First-principles data

Crystal & Symmetry & Functional & Result \\
\hline
ordered ReMoSe$_{0.5}$Te$_{3.5}$ & Pm, No. 6 & rVV10 & cell volume V (12 atoms) 312.3 Å³; volume per atom 26.02 Å³ \\
InAuO & Cmme, No. 67 & PBE & unit cell volume (Z = 4) 261.4 Å³ \\
Ba$_{2}$Sc$_{2}$S$_{5}$ & Ima2, No. 46 & PET-OMAD-S (machine-learned potential) & conventional cell volume 957.5 Å³; number of formula units Z 4; volume per atom 26.60 Å³ \\
ordered MoS$_{1.5}$Se$_{0.5}$ & P$\bar{3}$m1, No. 164 & PBE+D3(BJ) & cell volume (12 atoms) 214.2 Å³; volume per atom 17.85 Å³ \\
vacancy-ordered double perovskite Cs$_{2}$TeCl$_{6}$ & - & revPBE+D3 & unit-cell volume 1244 Å³; number of atoms in the cell 36; volume per atom 34.57 Å³ \\
BaMn$_{2}$(PO$_{4}$)$_{2}$ & R$\bar{3}$, No. 148 & r2SCAN+U & volume of the conventional unit cell (hexagonal axes, 39 atoms) 494.1 Å³; volume per atom 12.67 Å³ \\
Ta2Co & I4/mcm & PET-OMat-S (machine-learned potential) & unit cell volume (12 atoms) 186.5 Å³; volume per atom 15.54 Å³ \\
Ta4NiH5 & I-4m2 & r2SCAN & unit cell volume 190.8 Å³; number of formula units Z 2; volume per atom 9.540 Å³ \\
Li$_{2}$Ni$_{2}$Ga$_{2}$Ge & R3m, No. 160 & r2SCAN & unit cell volume (hexagonal axes, Z = 3) 266.1 Å³ \\
WTiMo2S8 & Pm & rev-vdW-DF2 & cell volume V 220.1 Å³; number of formula units Z 1 \\
Y$_{3}$RhPd$_{2}$ & Cmmm, No. 65 & r2SCAN & volume of the conventional unit cell 502.1 Å³; number of formula units Z 4; volume per atom 20.92 Å³ \\
Ba$_{3}$EuTi$_{4}$O$_{10}$ & I4/mmm, No. 139 & PBEsol & unit-cell volume 494.8 Å³; number of atoms in the cell 36; volume per atom 13.74 Å³ \\